Within PBE+U, MnFeO2F2 (space group Pmc2_1, #26) is found to have a unit cell volume (Z = 2) of 135.7 Å³ and a volume per atom of 11.31 Å³.

Zr2HfCN2 (space group P-3m1, #164) was studied in r2SCAN, where its unit cell volume equals 73.69 Å³, its number of atoms in the cell equals 6 and its volume per atom equals 12.28 Å³.

Cu2Ge3O8 (space group C2/m, #12) was studied in r2SCAN+U, where its unit cell volume (Z = 2) equals 267.8 Å³ and its volume per atom equals 10.30 Å³.

Within MACE-MPA-0 (machine-learned potential), BaSrHfS4 (space group I4mm) is found to have a unit cell volume (Z = 2) of 375.1 Å³.

Within PET-OMat-S (machine-learned potential), TlGaSeTe (space group Fmmm, #69) is found to have a unit cell volume (32 atoms) of 970.1 Å³.

Within HSE12s, MgAu2SiS2Se2 (space group C2, #5) (remark: doubtful: it relaxed to a cell whose proportions differ from the given one's by over 8%) is found to have a unit cell volume (Z = 2) of 391.5 Å³.

Within LDA, Ni6BSi2 (space group P-62m, #189) is found to have a unit cell volume (Z = 1) of 87.61 Å³.

wurtzite GaSb (space group P63mc) was studied in PBEsol, where its unit cell volume equals 114.1 Å³, its number of formula units Z equals 2 and its volume per atom equals 28.53 Å³.

Within r2SCAN, Fe6CoPt intermetallic (space group P4/mmm, #123) is found to have a unit cell volume (8 atoms) of 97.76 Å³ and a volume per atom of 12.22 Å³.

PtAl4Sn (space group P4/mmm) was studied in r2SCAN, where its unit cell volume equals 118.4 Å³ and its number of formula units Z equals 1.

CsRb2NbSe3Te (space group Cm, #8) was studied in MS0, where its unit cell volume equals 655.1 Å³ and its number of formula units Z equals 2.

Within LDA, zinc-blende HgS is found to have a unit cell volume (Z = 4) of 197.9 Å³.

Within r2SCAN+U+rVV10, the lithium thallium iron chloride LiTlFeCl5 (space group C2/c, #15) is found to have a unit cell volume of 838.4 Å³ and a number of formula units Z of 4.

Within HSE06, the manganese beryllium telluride MnBe5Te6 (space group Cm, #8) is found to have a unit cell volume of 572.9 Å³, a number of atoms in the cell of 24 and a volume per atom of 23.87 Å³.

NbVAl intermetallic (space group Imma, #74) was studied in PBEsol, where its unit cell volume equals 182.8 Å³, its number of formula units Z equals 4 and its volume per atom equals 15.23 Å³.

Within PET-OMAD-S (machine-learned potential), ZnAlPSe (space group R3m, #160) is found to have a unit cell volume (hexagonal axes) of 255.3 Å³ and a number of atoms in the cell of 12.